{"formula": "2H-cuprous aluminate", "case": "Pb_Al, 25% Pb", "xc": "r2SCAN", "unit cell dimension a [angstrom]": 2.963, "lattice parameter c [angstrom]": 11.74, "average nearest-neighbor distance at the 6-coordinate dopant site [angstrom]": 2.313, "ΔV_atom/V_atom [%]": 12.71}
{"formula": "WCl6", "sg": "R-3", "xc": "HSE06", "unit cell dimension a [angstrom]": 6.830, "lattice parameter c [angstrom]": 18.209, "experiment": "a = 6.1, c = 16.71 Å (α)"}